First-principles data

We ran PBEsol+DMFT on FeCo2Ni2 (space group Cm) and found that its electronic heat capacity coefficient is 72.90 mJ/(mol K²).
When Ba2InSbO6 (space group Fm-3m) is calculated with r²SCAN, harmonic, the r2SCAN phonon entropy Sph(298 K) is 246 J/(mol K), the highest Γ-point phonon frequency without LO-TO splitting (r2SCAN) is 750 cm-1, the r2SCAN imaginary soft-mode frequency (most negative value, 0 if none) is 0 cm-1, the softest optical mode frequency at the Γ point (r2SCAN, negative for an unstable mode) is 59 cm-1, the ⟨ωph⟩ (r2SCAN) is 291 cm-1 and the zero-point energy (r2SCAN) is 54.1 meV per atom.
When RuSbAs (space group P21/c, #14) is calculated with r2SCAN, the wavenumber of the lowest-lying optical phonon at the Brillouin zone centre (negative if imaginary) is 72.66 cm-1, the direction-averaged CLTE at 300 K is 7.702 ppm/K, the Grüneisen γ(300 K) is 1.442, the heat capacity at 300 K under constant pressure is 72.96 J/(mol K) and the entropy at 298.15 K is 103.95 J/(mol K).
When SrFeGe (space group P4/nmm) is calculated with r2SCAN, the distance to the convex hull is 160 meV per atom, the cohesive energy Ec is 3.77 eV per atom, the DOS(EF) is 0.05 per eV per atom, the Sommerfeld parameter γ from the bare DOS at EF is 0.33 mJ/(mol K²) and the mass density is 5.26 g/cm3.
We ran PBEsol+DMFT on Co4PdAl5 (space group P4/mmm, #123) and found that its electronic heat capacity coefficient is 9.26 mJ/(mol K²).
When La2CuAu4Ga3 (space group P-4m2, #115) is calculated with r2SCAN, the distance to the convex hull is 27 meV per atom, the cohesive energy Ec is 4.07 eV per atom, the DOS(EF) is 0.44 per eV per atom, the Sommerfeld parameter γ from the bare DOS at EF is 10.3 mJ/(mol K²), the mass density is 10.8 g/cm3 and the formation energy per atom including spin-orbit coupling is -0.699 eV per atom.
When RhPt4Al5 (space group P4/m, #83) is calculated with PBEsol+DMFT, the electronic heat capacity coefficient is 8.50 mJ/(mol K²).
When Li4Ba (space group P63/mmc) is calculated with r2SCAN, the distance to the convex hull is 0.0 meV per atom, the cohesive energy Ec is 1.67 eV per atom, the DOS(EF) is 0.62 per eV per atom, the Sommerfeld parameter γ from the bare DOS at EF is 7.30 mJ/(mol K²) and the mass density is 1.78 g/cm3.
When GeSiAsP (space group P3m1) is calculated with r²SCAN+rVV10, the Cv (T = 50 K) is 19.2 J/(mol K), the Cv (T = 100 K) is 44.8 J/(mol K), the Cv (T = 200 K) is 75.2 J/(mol K), the Cv (T = 298 K) is 86.8 J/(mol K), the Cv (T = 600 K) is 96.0 J/(mol K) and the Cv (T = 1000 K) is 98.4 J/(mol K).
We ran r2SCAN on Ti4Ru3Ga (space group P4/mmm) and found that its distance to the convex hull is 46 meV per atom, its cohesive energy Ec is 5.77 eV per atom, its DOS(EF) is 0.47 per eV per atom, its Sommerfeld parameter γ from the bare DOS at EF is 8.80 mJ/(mol K²) and its mass density is 7.99 g/cm3.
When Ti5V (space group Amm2) is calculated with r2SCAN, the distance to the convex hull is 47 meV per atom, the cohesive energy Ec is 4.64 eV per atom, the DOS(EF) is 0.95 per eV per atom, the Sommerfeld parameter γ from the bare DOS at EF is 13.50 mJ/(mol K²) and the mass density is 4.72 g/cm3.
We ran r2SCAN on L12 MnNi3 and found that its Cv (T = 50 K) is 12.8 J/(mol K), its Cv (T = 100 K) is 49.2 J/(mol K), its Cv (T = 200 K) is 81.6 J/(mol K), its Cv (T = 298 K) is 91.2 J/(mol K), its Cv (T = 600 K) is 97.6 J/(mol K) and its Cv (T = 1000 K) is 98.8 J/(mol K).
When Sr2RhN2 (space group I4/mmm, #139) is calculated with r2SCAN, the distance to the convex hull is 62 meV per atom, the cohesive energy Ec is 4.33 eV per atom, the DOS(EF) is 0.61 per eV per atom, the Sommerfeld parameter γ from the bare DOS at EF is 7.20 mJ/(mol K²) and the mass density is 5.36 g/cm3.
We ran r2SCAN on Ni–W–Ta–B amorphous alloy (50 at.% Ni, 10 at.% W, 6 at.% Ta and 34 at.% B) (remark: a learned potential made the glass) and found that its vibrational entropy at 300 K is 2.86 k_B per atom and its phonon zero-point energy is 56.2 meV per atom.
When NiPtCuGa (space group F-43m, #216) is calculated with r2SCAN, the distance to the convex hull is 36 meV per atom, the cohesive energy Ec is 4.62 eV per atom, the DOS(EF) is 0.52 per eV per atom, the Sommerfeld parameter γ from the bare DOS at EF is 4.92 mJ/(mol K²), the mass density is 12.58 g/cm3 and the formation energy per atom including spin-orbit coupling is -0.344 eV per atom.
We ran r2SCAN on TlTa2S4 (space group Imm2, #44) and found that its distance to the convex hull is 0.0 meV per atom, its cohesive energy Ec is 5.41 eV per atom, its DOS(EF) is 0.31 per eV per atom, its Sommerfeld parameter γ from the bare DOS at EF is 5.18 mJ/(mol K²), its mass density is 7.26 g/cm3 and its formation energy per atom including spin-orbit coupling is -1.127 eV per atom.
We ran r2SCAN on Hf3Pd4Zn4 (space group Immm, #71) and found that its distance to the convex hull is 94 meV per atom, its cohesive energy Ec is 4.25 eV per atom, its DOS(EF) is 0.59 per eV per atom, its Sommerfeld parameter γ from the bare DOS at EF is 15.4 mJ/(mol K²), its mass density is 11.43 g/cm3 and its formation energy per atom including spin-orbit coupling is -0.491 eV per atom.
When Ir2CoGa (space group Fm-3m, #225) is calculated with r2SCAN, the distance to the convex hull is 33 meV per atom, the cohesive energy Ec is 5.64 eV per atom, the DOS(EF) is 1.08 per eV per atom, the Sommerfeld parameter γ from the bare DOS at EF is 10.16 mJ/(mol K²), the mass density is 15.98 g/cm3 and the formation energy per atom including spin-orbit coupling is -0.168 eV per atom.
When Ag5Au6Al (space group Cmmm, #65) is calculated with r2SCAN, the distance to the convex hull is 23 meV per atom, the cohesive energy Ec is 3.32 eV per atom, the DOS(EF) is 0.28 per eV per atom, the Sommerfeld parameter γ from the bare DOS at EF is 7.8 mJ/(mol K²), the mass density is 14.11 g/cm3 and the formation energy per atom including spin-orbit coupling is -0.117 eV per atom.
We ran r2SCAN on YMo2Al4 (space group I4/mmm, #139) and found that its distance to the convex hull is 9 meV per atom, its cohesive energy Ec is 4.67 eV per atom, its DOS(EF) is 0.45 per eV per atom, its Sommerfeld parameter γ from the bare DOS at EF is 7.35 mJ/(mol K²) and its mass density is 5.36 g/cm3.
When La6NiRhIr2 (space group R3, #146) is calculated with r2SCAN, the distance to the convex hull is 44 meV per atom, the cohesive energy Ec is 5.38 eV per atom, the DOS(EF) is 0.70 per eV per atom, the Sommerfeld parameter γ from the bare DOS at EF is 16.4 mJ/(mol K²), the mass density is 7.78 g/cm3 and the formation energy per atom including spin-orbit coupling is -0.565 eV per atom.
We ran r2SCAN on Sr2Pd6PTe (space group Pmmn, #59) and found that its distance to the convex hull is 96 meV per atom, its cohesive energy Ec is 4.15 eV per atom, its DOS(EF) is 0.32 per eV per atom, its Sommerfeld parameter γ from the bare DOS at EF is 7.6 mJ/(mol K²), its mass density is 7.69 g/cm3 and its formation energy per atom including spin-orbit coupling is -0.756 eV per atom.
We ran r2SCAN on VCuSb (space group P4/nmm, #129) and found that its distance to the convex hull is 44 meV per atom, its cohesive energy Ec is 3.84 eV per atom, its DOS(EF) is 0.59 per eV per atom, its Sommerfeld parameter γ from the bare DOS at EF is 4.17 mJ/(mol K²), its mass density is 7.84 g/cm3 and its formation energy per atom including spin-orbit coupling is -0.137 eV per atom.
When Sc5Co2 (space group C2/c, #15) is calculated with r2SCAN, the distance to the convex hull is 38 meV per atom, the cohesive energy Ec is 4.36 eV per atom, the DOS(EF) is 1.12 per eV per atom, the Sommerfeld parameter γ from the bare DOS at EF is 18.48 mJ/(mol K²) and the mass density is 4.14 g/cm3.